| formula | space group | theory | result |
|---|---|---|---|
| platinum diselenide | No. 164 | r²SCAN+D4 | cell volume V (Z = 1) 64.68 Å³; volume per atom 21.56 Å³ |
| Cs2CdGe3Se8 | P212121 | hybrid DFT (HSE06) | unit cell volume 1941 Å³; number of atoms in the cell 56 |
| CoPd5Si2 | P-1 | DFT (r2SCAN) | unit cell volume (Z = 2) 226.6 Å³; volume per atom 14.16 Å³ |
| TaTiN | No. 164 | LAK | unit cell volume 79.02 Å³; number of formula units Z 2 |